Computed values

At the r2SCAN+rVV10 level, Ag₇Cu₂ (space group R3̄) shows a volume of the unit cell (hexagonal axes, 27 atoms) of 426.3 Å³.
At the PET-OMat-S (machine-learned potential) level, Ta₃NbN₄ (space group C2/m) shows a cell volume V of 345.4 Å³, a number of formula units Z of 4 and a volume per atom of 10.79 Å³.
At the DFT-r2SCAN level, KF (space group Fm-3m) shows a unit cell volume (Z = 4) of 150.5 Å³.
According to DFT-r2SCAN, SnGeSi₄ (space group I4̄m2) has a unit cell volume (12 atoms) of 272.6 Å³.
At the AM05 level, Nb7Pb (space group I4/mmm) shows a unit cell volume (Z = 2) of 290.8 Å³.
According to N12, Ag₂ScAsSe₄ (space group Imma) has a unit cell volume of 671.1 Å³ and a number of atoms in the cell of 32.
At the DFT-r2SCAN level, PbHg₃CdZn₄Sn₃O₁₆ (space group P1) shows a unit cell volume of 370.4 Å³ and a number of formula units Z of 1.
According to GFN1-xTB (tight binding), Bi₂Se (space group P3̄m1) (remark: doubtful: it relaxed to a cell whose proportions differ from the given one's by over 8%) has a unit cell volume of 341.6 Å³ and a number of atoms in the cell of 12.